According to OFR2, tetragonal HfZrSn in #107 has a cell volume V (6 atoms) of 129.7 Å³. At the r2SCAN level, tetragonal LaZn2Al2 in #139 shows a volume of the conventional unit cell of 197.5 Å³ and a number of atoms in the cell of 10. At the vdW-DF level, orthorhombic BaPbZr2O6 in #25 shows a cell volume V (10 atoms) of 155.8 Å³. At the MS2 level, orthorhombic TaIrSi2 in #26 shows a volume of the unit cell of 115.0 Å³ and a number of formula units Z of 2. According to r2SCAN, orthorhombic CrRh in #51 has a unit cell volume of 50.25 Å³ and a number of formula units Z of 2. At the r2SCAN level, tetragonal Y2RhAl8 in #123 shows a volume of the conventional unit cell of 202.3 Å³ and a number of formula units Z of 1. According to PET-MAD-S 1.6 (machine-learned potential), Hf2GaN in R3m has a volume of the conventional unit cell (hexagonal axes) of 186.0 Å³, a number of atoms in the cell of 12 and a volume per atom of 15.50 Å³. According to SCAN, cubic wolfram in #229 has a volume of the conventional unit cell of 30.90 Å³, a number of atoms in the cell of 2 and a volume per atom of 15.45 Å³. According to r²SCAN+U+rVV10, monoclinic NaCoCl3 in #15 has a cell volume (Z = 8) of 1002 Å³. According to r2SCAN, monoclinic PtMoO4 in #13 has a unit-cell volume of 134.5 Å³ and a number of atoms in the cell of 12. At the HISS level, tetragonal MoWO4 in #123 shows a cell volume of 58.64 Å³ and a number of formula units Z of 1. At the r²SCAN+rVV10 level, LuSe3 in Cmcm shows a conventional cell volume of 399.7 Å³ and a number of formula units Z of 4. According to MACE-MPA-0+D3(BJ) (machine-learned potential), tetragonal CuCd2AlTe4 in #121 has a unit-cell volume (16 atoms) of 495.2 Å³. At the r²SCAN+rVV10 level, monoclinic C3H7O5P in #14 shows a conventional cell volume (64 atoms) of 567.7 Å³ and a volume per atom of 8.870 Å³. According to r2SCAN, ScMn5Ga7 in Imm2 has a conventional cell volume (26 atoms) of 398.8 Å³. According to HSEsol, orthorhombic CaSi2Se5 in #64 has a cell volume V of 1777 Å³, a number of formula units Z of 8 and a volume per atom of 27.77 Å³.